When tetragonal Al$_{4}$CoGe$_{2}$Y$_{2}$ (space group I4/mmm) is calculated with r²SCAN, the superconducting transition temperature for μ* = 0.10 is 0.00 K and the superconducting transition temperature for μ* = 0.16 is 0.00 K.
When rhombohedral Al$_{7}$As$_{3}$N$_{2}$P$_{2}$ (space group R3m) is calculated with SevenNet-l3i5 (machine-learned potential), the C$_{11}$ is 87.05 GPa, the C$_{12}$ is 116.3 GPa, the C$_{13}$ is 46.83 GPa, the C$_{33}$ is 171.8 GPa and the C$_{44}$ is 27.86 GPa.
When Zr$_{5}$Si$_{3}$/Si(001), with Ge segregated at the interface is calculated with r²SCAN, the interfacial energy σ is 0.89 J m⁻².
When Sc3TiO6 (space group P-1) is calculated with r²SCAN+U, the m$_{e}$* (DOS) is 2.4 m_e, the effective density of states in the conduction band at room temperature is 9.3e+19 cm^-3, the spacing of the two lowest conduction bands in the spin channel of the CBM is 0.06 eV, the energy separation to the opposite-spin conduction band minimum is 0.18 eV, the effective hole mass is 8.7 m_e and the hole DOS effective mass is 5.9 m_e.
When K$_{2}$UO$_{3}$S (space group Immm) is calculated with r²SCAN, the splitting of the top two valence bands is 0.00 eV.
When the (100) surface of SrFeB (space group P4/nmm) (5.5 Å film) is calculated with HSE (remark: doubtful: it includes the strain energy of another functional's geometry), the surface energy per unit area is 1.16 J m⁻².
When rhombohedral Al$_{2}$S$_{6}$Zn$_{3}$ (space group R3) is calculated with r²SCAN (remark: signs depend on the cell's orientation), the piezoelectric modulus e$_{11}$ is 0.02 C/m2, the piezoelectric modulus e$_{14}$ is 0.03 C/m2, the piezoelectric modulus e$_{15}$ is -0.13 C/m2, the piezoelectric modulus e$_{22}$ is 0.00 C/m2, the piezoelectric modulus e$_{31}$ is -0.13 C/m2 and the piezoelectric modulus e$_{33}$ is 0.14 C/m2.
We ran HSE06 + SOC on electron carriers in monoclinic Bi$_{4}$STe$_{5}$ (space group Cm) and found that its highest power factor normalised by the relaxation time at 600 K with a Seebeck coefficient of magnitude no less than 100 microvolts per K is 6.9 ×10¹⁰ W/(m K² s).
When HfNbB2 (space group Amm2) is calculated with r²SCAN, the Hf 5d contribution to N(E$_{F}$) in states per eV per Hf atom is 0.48, the Nb 4d contribution to N(E$_{F}$) in states per eV per Nb atom is 0.63 and the B 2p contribution to N(E$_{F}$) in states per eV per B atom is 0.076.
When electron carriers in monoclinic CrO$_{5}$Sr$_{2}$ (space group C2/m) is calculated with r²SCAN + SOC (remark: The undoped crystal's own electrons and holes change the coefficient by 10 μV/K or more up to 10¹⁸ per cm³ at 600 K and up to 10¹⁹ at 900 K, and the second set's often at heavier doping and lower temperature too. Those values, of which some even have their sign reversed, hang on the gap, and on giving electrons and holes the same relaxation time. r2SCAN usually makes a gap too narrow. HSE06 gives these bands a gap of 2.13 eV; The electrons are so heavy that they may hop rather than move in bands, which the calculation assumes), the Seebeck coefficient at 900 K and a carrier concentration of 1e+18 cm⁻³ is 458 μV/K, the Seebeck coefficient at 900 K and a carrier concentration of 1e+19 cm⁻³ is -251 μV/K, the Seebeck coefficient at 900 K and a carrier concentration of 1e+20 cm⁻³ is -467 μV/K and the Seebeck coefficient at 900 K and a carrier concentration of 1e+21 cm⁻³ is -274 μV/K.
When Rb4CmF10 (space group P-1) is calculated with HSE, the theoretical band gap is 1.23 eV.
When interstitial H in CuHg2InS4 (space group Pmn21) is calculated with r²SCAN with HSE06 band edges, the (+/0) charge transition level above the VBM is 0.72 eV and the (+/0) charge transition level below the CBM is 0.00 eV.
When cubic C$_{6}$FeFr$_{2}$MgN$_{6}$ (space group Fm$\bar{3}$m) is calculated with r²SCAN, the formation energy relative to the convex hull is 0.0 meV per atom, the theoretical density is 4.02 g/cm³ and the formation energy with SOC is -0.398 eV/atom.
We ran r²SCAN on orthorhombic Ba$_{3}$Si$_{4}$Zn$_{4}$ (space group Immm) and found that its ħω_p (intraband, unscreened) is 2.35 eV, its lowest of the three principal unscreened plasma energies is 1.21 eV, its first (lowest) plasmon energy is 11.43 eV, its solar absorptance of an opaque sample is 54 %, its luminous transmittance of a 10 nm thick film is 24 % and its hyperbolic bandwidth is 0.00 eV.
We ran r²SCAN on monoclinic Au$_{4}$PdZr (space group C2/m) and found that its unsigned quadrupole coupling constant (QCC) of Pd is 258 MHz and its highest Pd NQR frequency is 77.2 MHz.
When orthorhombic Ca$_{4}$CuPd$_{3}$ (space group Pmm2) is calculated with r²SCAN, the elastic constant C$_{11}$ is 65.8 GPa, the elastic constant C$_{12}$ is 41.3 GPa, the elastic constant C$_{13}$ is 31.7 GPa, the elastic constant C$_{22}$ is 76.3 GPa, the elastic constant C$_{23}$ is 43.0 GPa and the elastic constant C$_{33}$ is 76.5 GPa.
We ran r²SCAN on ZnMoN2 (space group P63/mmc) and found that its elastic constant C$_{11}$ is 535 GPa, its elastic constant C$_{12}$ is 202 GPa, its elastic constant C$_{13}$ is 129 GPa, its elastic constant C$_{33}$ is 502 GPa and its elastic constant C$_{44}$ is 67.8 GPa.
We ran r²SCAN+rVV10 on a (001)-oriented surface of monoclinic Hg$_{2}$Se$_{3}$Zn (space group Cc) (terminated by 2 Se over Hg$_{2}$Zn and, on the other side, terminated by Se over Hg$_{2}$Zn) and found that its averaged surface energy E$_{surf}$ is 0.66 J m⁻² and its mean tensile surface stress averaged over in-plane directions is 0.0 N/m.
We ran r²SCAN on spinel ZnGa2O4 (space group Fd-3m) and found that its dE_g/dT due to thermal expansion at room temperature is -0.15 meV/K, its lattice expansion contribution to the zero-point renormalization of the band gap is -58 meV and its thermal expansion contribution to the band gap renormalization at room temperature (including zero-point expansion) is -81 meV.
We ran HSE on Na replacing Hf ($\mathrm{Na_{Hf}}$) in Hf$_{0.3333}$O$_{0.6667}$ glass (remark: this method failed its lab check; a learned potential made the glass) and found that its standard deviation of the (-1/-2) charge transition level above the VBM across sites is 0.18 eV, its standard deviation of the (-2/-3) charge transition level above the VBM across sites is 0.20 eV and its standard deviation of the (-1/-3) charge transition level above the VBM across sites is 0.06 eV.
We ran r²SCAN on orthorhombic Ga$_{4}$RhSr (space group Pmma) and found that its shear modulus is 36 GPa and its Young's modulus is 92 GPa.
We ran r²SCAN+rVV10 shifted to the HSE06 gap on orthorhombic AmBrCl (space group Pnma) and found that its theoretical absorption edge offset above E$_{g}$ is 0.15 eV, its threshold energy for direct absorption of 10 per micrometer is 3.16 eV, its direct optical absorption coefficient α at λ = 589 nm is 0.00 per μm and its η$_{max}$ of an ideal 0.5 μm thick solar cell (direct transitions only) is 12.9 %.
We ran r²SCAN on rhombohedral CuFePt$_{2}$ (space group R$\bar{3}$m) and found that its ε$_{1}$ at 633 nm is -11 and its imaginary relative permittivity (2nk) at 633 nm is 19.
When rhombohedral GeIn$_{2}$O$_{6}$Zn (space group R3) is calculated with HSE, the high-frequency dielectric constant ε$_{∞}$ is 4.04, the index of refraction is 2.01, the linear birefringence is 0.054, the sub-bandgap reflectance is 0.113 and the electronic part of the polarisability (α$_{el}$) is 13.4 Å³ per formula unit.